compound; space group; functional; result
In2Zn2S2Se3; P-3m1; DFT (LDA); "unit-cell volume 198.3 Å³; number of formula units Z 1; volume per atom 22.04 Å³"
MgNa4Te2BrCl; I4mm; PET-MAD-S 1.6 (machine-learned potential); "unit-cell volume 474.0 Å³; number of atoms in the cell 18"
Al5CoTaTi; P4/mmm; RPBE; "unit-cell volume 123.7 Å³; number of formula units Z 1"
BaPBiO6; P312; r2SCAN+D3(BJ)-ATM; "unit-cell volume 130.6 Å³; number of formula units Z 1; volume per atom 14.51 Å³"
Sc2AsTe; R-3m; DFT-PBEsol; "unit-cell volume (hexagonal axes) 265.8 Å³; number of atoms in the cell 12; volume per atom 22.15 Å³"
PtZr2; Pnma; DFT-r2SCAN; "unit-cell volume 250.4 Å³; number of atoms in the cell 12"
Ta5Co; Cmmm; r2SCAN+rVV10; "unit-cell volume 198.3 Å³; number of atoms in the cell 12"
NdGeBi; Cmcm; PBEsol+U+D3(BJ); "unit-cell volume 299.8 Å³; number of formula units Z 4"
löllingite (iron diarsenide); -; DFT-PBEsol; unit-cell volume (6 atoms) 87.97 Å³
Ag8SeS3; Pm-3m; AM05; "unit-cell volume (12 atoms) 238.5 Å³; volume per atom 19.88 Å³"
Sn3Y5; P6_3/mcm; r2SCAN+D4; unit-cell volume (16 atoms) 454.4 Å³
Ba2TiSnO6; P4/mmm; rigid-ion Morse (force field); "unit-cell volume 134.2 Å³; number of atoms in the cell 10"
Cu3Mg2Sb; R-3m; HISS; "unit-cell volume (hexagonal axes) 300.6 Å³; number of formula units Z 3"
thortveitite-type indium pyrosilicate; -; DFT (LDA); "unit-cell volume 258.4 Å³; number of atoms in the cell 22"
Mg3SiO; Pm-3m; vdW-DF2; "unit-cell volume (5 atoms) 76.40 Å³; volume per atom 15.28 Å³"
In2YN3; P-3m1; DFT-PBE; unit-cell volume (6 atoms) 81.66 Å³